Calculated properties

With r2SCAN, we obtain for Li2CuP (P63/mmc) a reflectance at 450 nm of 37 %, a reflectance at 550 nm of 31 %, a reflectance at 633 nm of 29 % and a reflectance at 650 nm of 29 %.
With r2SCAN, we obtain for AuPtHf$_{6}$ (Pm$\bar{3}$, no. 200) a reflectance at 450 nm of 63 %, a reflectance at 550 nm of 69 %, a reflectance at 633 nm of 66 % and a reflectance at 650 nm of 65 %.
With r2SCAN, we obtain for GaNbSb (P4/nmm, no. 129) a reflectance at 450 nm of 48 %, a reflectance at 550 nm of 41 %, a reflectance at 633 nm of 39 % and a reflectance at 650 nm of 40 %.